We ran PBEsol on CoCu2W (R-3m) and found that its cell volume (hexagonal axes, Z = 3) is 150.8 Å³.

We ran PBE on Hf3O (R-3c) and found that its cell volume (hexagonal axes, Z = 6) is 417.8 Å³.

We ran PBEsol on ordered W0.6Mo0.4 (Fmmm) and found that its cell volume (20 atoms) is 311.7 Å³.

When MoCl3 (R-3c) is calculated with HSE06 (remark: not the ground state), the cell volume (hexagonal axes, Z = 6) is 550.5 Å³ and the volume per atom is 22.94 Å³.

We ran PBEsol on Ag3Ir (Pm-3m) and found that its cell volume is 63.40 Å³ and its number of atoms in the cell is 4.

We ran PBE on ScWC2 (R-3m) and found that its cell volume (hexagonal axes) is 133.9 Å³, its number of atoms in the cell is 12 and its volume per atom is 11.16 Å³.

When Mo2MgO4 (F-43m) is calculated with HSE06, the cell volume (56 atoms) is 615.4 Å³.

We ran LDA on L12 InAg3 and found that its cell volume (4 atoms) is 69.42 Å³.

We ran r²SCAN on In4B3Sb3As4 (R3m) and found that its cell volume (hexagonal axes) is 995.2 Å³ and its number of formula units Z is 3.

We ran r2SCAN+U on Os4Cu3O12 (C2/m) and found that its cell volume (38 atoms) is 478.8 Å³.

When ScCuTe2 (C2/m) is calculated with HSE06+D3, the cell volume (16 atoms) is 379.5 Å³.

We ran rev-vdW-DF2 on SbSe2 (Pa-3) and found that its cell volume is 324.6 Å³, its number of atoms in the cell is 12 and its volume per atom is 27.05 Å³.

When AlGaIn2O6 (R3) is calculated with PBEsol, the cell volume (hexagonal axes, 30 atoms) is 326.0 Å³.

When BeOsSi (I4mm) is calculated with N12, the cell volume (6 atoms) is 67.21 Å³.

When NiCuAl (F-43m) is calculated with PET-OMat-S (machine-learned potential), the cell volume (Z = 4) is 171.0 Å³ and the volume per atom is 14.25 Å³.

When CsGeBr2I (Amm2) is calculated with PET-MAD-S 1.6 (machine-learned potential), the cell volume is 390.7 Å³, the number of formula units Z is 2 and the volume per atom is 39.07 Å³.